- Sb2O5 (Fdd2), -2% biaxial strain in the (001) plane: r2SCAN lowest q = 0 optical phonon frequency ν_opt (minus sign if imaginary) 82.83 1/cm, average high-frequency dielectric constant 3.849, isotropically averaged refractive index n(λ → ∞) 1.962 [lab value: unstrained Sb2O5 (C2/c): refractive index = 2 (at 589 nm)]
- Ba5Ge2Te2 (Cmce): r2SCAN+rVV10 electron effective mass m* 0.87 m₀
- Zn0.625Mg0.375GeP2 (I-42d), statistically disordered mixed crystal: HSE06 theoretical Eg (with SOC) 2.00 eV, theoretical Eg^dir 2.08 eV, theoretical bandgap bowing coefficient b -0.03 eV
- lanthanum titanium tantalum oxide (La3Ti2TaO11) (Pmc2_1): r2SCAN pressure derivative of the band gap -14.5 meV/GPa, theoretical band gap volume deformation potential 1.91 eV, theoretical volume deformation potential of the minimum direct band gap 4.26 eV, incompressibility K 132 GPa
- Ba2InO3Br (P4/nmm), +1% biaxial strain in the (001) plane: PBEsol lowest q = 0 optical phonon frequency ν_opt (minus sign if imaginary) 36.73 1/cm, average high-frequency dielectric constant 4.471, isotropically averaged refractive index n(λ → ∞) 2.115
- Fm-3m Au(111) grown on I4_1/amd YPO4(110): r2SCAN+rVV10 (remark: this method failed a lab check: work of separation) separation work 0.577 J/m2
- BaBiCuS2Se (Cmcm): PBEsol theoretical E_gap 1.32 eV
- wurtzite zinc selenide (P6_3mc), -3% uniaxial strain along [11-20]: PBEsol electron effective mass m* 0.10 m₀ [lab value: unstrained ZnSe (F-43m): electron mass = 0.145 m_e (single crystal, polaron mass, cyclotron resonance)]
- barium strontium manganese bromide (BaSr2MnBr8) (P2/m): r2SCAN+U+rVV10 shifted to the HSE06 gap RI (long-wavelength limit) 1.77, high-frequency relative permittivity 3.15, refractive index at 589 nm 1.81, long-wavelength birefringence 0.026, birefringence at a wavelength of 589 nm 0.027, Abbe's number 33
- alpha-PbAlO(BO3), (001)-oriented surface, O termination above Pb, B, 2 O, O and 2 Al, from the bulk band edges: r2SCAN surface electron affinity χ 3.87 eV
- nickel gallium chromium oxide (NiGaCrO4) (Imma): HSE06 theoretical Eg^dir 3.98 eV
- lead tin zinc sulfide (PbSn2ZnS4) (Cm), -3% biaxial strain in the (100) plane: r2SCAN longest Pb–neighbour distance in the first coordination sphere 3.286 Å, out-of-plane strain normal to (100) 3.628 %
- Cs2PbI3Cl (Immm): r2SCAN+rVV10 energy separation between the two highest valence bands 0.84 eV
- iron arsenide (Fe3As) (Pm-3n), neutral Fe(As), 32-atom cell, Fe-rich: r2SCAN formation enthalpy -0.38 eV
- scandium silver chromium selenide (Sc3Ag3CrSe8) (R-3m): PBEsol+DMFT largest long-lived d-shell local moment in the paramagnetic state 3.288 Bohr magnetons, instantaneous d-shell moment (maximum over sites) 3.493 Bohr magnetons
- intermetallic Sc6Ni2In (Immm): r2SCAN ρ 4.52 g/cm^3, energy above the lowest-energy combination of other phases 3 meV/atom, energy of cohesion 4.38 eV per atom, density of states at the Fermi energy 0.94 per eV per atom
- C13H14CoN2O8S2 (P-1): r2SCAN+rVV10 saturation magnetisation μ_0M_s 0.086 T
- C16H13NO2 (P-1): r2SCAN+rVV10 nitrogen electric field gradient (Vzz) -8.58 ×10²¹ V/m², EFG asymmetry parameter η at the N site 0.10, unsigned quadrupole coupling constant (QCC) of N 4.24 MHz, highest-frequency N NQR line 3.29 MHz
- Cd3ZnSTe3 (R3m): B1WC theoretical smallest direct gap 1.105 eV
- gold indium telluride (AuInTe2) (Pbcn): r2SCAN+rVV10 monolayer E_vac − E_VBM 5.89 eV, monolayer electron affinity 4.01 eV, vertical distance between the top and bottom atoms of a layer 3.87 Å, repeat distance per layer in the bulk 6.49 Å, shortest distance between atoms in adjacent layers 3.50 Å
- intermetallic AgCu4NiSn2 (Pm): LDA cell volume per atom 14.0 Å3/atom
- scandium selenide (Sc6Se5) (C2/m): r2SCAN formation energy -1.62 eV per atom
- intermetallic YScIn (P4/nmm): PET-OMAD-S (machine-learned potential) lowest q = 0 optical phonon frequency ν_opt (minus sign if imaginary) 72.83 1/cm
- intermetallic ScRhGa5 (P4/mmm): PBEsol lowest q = 0 optical phonon frequency ν_opt (minus sign if imaginary) 91.62 1/cm, e-ph resistivity at room temperature (I ∥ ab) 14.85 μΩ·cm, phonon-limited resistivity along the c axis at room temperature 21.56 μΩ·cm, electron-phonon mass enhancement parameter λ 0.370, mean free path le of conduction electrons at room temperature 9.090 nm